First-principles data

MoCr2MnAl2 (P4mm), (001) surface, ending in Cr over Cr and Al and, on the other side, ending in Al over Mo by r2SCAN -> average surface formation energy 1.83 J m⁻², isotropic part of the mean tensile surface stress 0.8 N/m
Ho2NiSn6 (Cmmm), (010) surface, ending in 2 Sn over Ni and, on the other side, ending in Ho over Sn by r2SCAN -> average surface formation energy 0.89 J m⁻², isotropic part of the mean tensile surface stress -0.2 N/m
orthorhombic V$_{6}$CrMn(100) (Amm2), terminated by V$_{3}$Mn over V$_{3}$Cr and, on the other side, terminated by V$_{3}$Cr over V$_{3}$Mn by r2SCAN -> average surface formation energy 2.59 J m⁻², isotropic part of the mean tensile surface stress 0.3 N/m
orthorhombic Li$_{2}$Nd$_{2}$Ge$_{3}$(010) (Cmcm), terminated by half a layer of Nd over 2 Li and, on the other side, terminated by half a layer of Nd over 2 Ge by r2SCAN -> average surface formation energy 1.09 J m⁻², isotropic part of the mean tensile surface stress 0.8 N/m
tetragonal W$_{5}$Ge$_{3}$(110) (I4/mcm), terminated by 2 Ge over W$_{2}$Ge and, on the other side, terminated by W$_{2}$Ge over 2 W by r2SCAN -> average surface formation energy 1.67 J m⁻², isotropic part of the mean tensile surface stress 3.9 N/m
Cr3Rh (Pm-3n), (110) surface, ending in half a plane of Rh over Cr by r2SCAN -> average surface formation energy 2.24 J m⁻², isotropic part of the mean tensile surface stress 0.7 N/m
tetragonal Sr$_{5}$InGe$_{2}$(001) (I4/mcm), terminated by In over 2 Sr and, on the other side, terminated by 2 Sr over SrGe$_{2}$ by r2SCAN -> average surface formation energy 0.67 J m⁻², isotropic part of the mean tensile surface stress -0.3 N/m
Co20Al3B6 (Fm-3m), (111) surface, ending in Co6Al over Co and, on the other side, ending in Co over Al by r2SCAN -> average surface formation energy 2.29 J m⁻², isotropic part of the mean tensile surface stress 1.9 N/m
orthorhombic MgHf$_{2}$O$_{5}$(001) (Cmcm), terminated by MgO over O and, on the other side, terminated by O over HfO by r2SCAN -> average surface formation energy 1.18 J m⁻², energy of the lowest unoccupied surface state below the CBM 0.66 eV, isotropic part of the mean tensile surface stress 0.0 N/m
tetragonal AgCuIn$_{2}$Se$_{4}$(001) (I-42m), terminated by half a layer of AgCu over 2 Se by r2SCAN+rVV10 -> average surface formation energy 0.53 J m⁻², isotropic part of the mean tensile surface stress 0.2 N/m
A15 Mo$_{3}$Pt(110), terminated by Pt over Mo and, on the other side, terminated by Mo over Mo and Mo by r2SCAN -> average surface formation energy 3.17 J m⁻², isotropic part of the mean tensile surface stress 2.8 N/m
orthorhombic CaPtP(102) (Pmc2$_{1}$), terminated by P over CaP and, on the other side, terminated by Pt over CaPt by r2SCAN -> average surface formation energy 1.10 J m⁻², isotropic part of the mean tensile surface stress 1.0 N/m